Simulation summary

Crystal  Symmetry  Functional  Result
V-Ni compound VNi2  I4/mmm  DFT-LDA  unit cell volume 65.17 Å³; number of formula units Z 2
InGa2Al3P6  P1  GFN1-xTB (tight binding)  conventional cell volume 269.8 Å³; number of atoms in the cell 12